Y0.9Si0.1O1.33N0.15 deposited on gallium nitride / dielectric-dependent PBE0 (remark: a learned potential made the glass) / theoretical gate dielectric bandgap 4.714 eV
niobium pentoxide deposited on indium antimonide / dielectric-dependent PBE0 (remark: a learned potential made the glass; this method failed its lab check) / theoretical gate dielectric bandgap 5.268 eV
amorphous Zr0.6Si0.4O1.71N0.19 on GaN / dielectric-dependent PBE0 (remark: a learned potential made the glass) / theoretical gate dielectric bandgap 6.05 eV
Si0.8La0.2O1.9 deposited on gallium nitride / dielectric-dependent PBE0 (remark: a learned potential made the glass) / theoretical gate dielectric bandgap 8.170 eV